DFT results

According to r2SCAN meta-GGA, monoclinic AgSc(SeO<sub>4</sub>)<sub>2</sub> (C2/m) (at 300 K) has a third- to second-order force ratio F<sub>3</sub>/F<sub>2</sub> in percent at classical thermal displacements of 16.